Computed values

| compound | space group | method | cell volume [Å³] | number of atoms in the cell | volume per atom [Å³] |
|---|---|---|---|---|---|
| spinel ZnCr₂S₄ | Fd3̄m | r²SCAN | 1001 | 56 | 17.88 |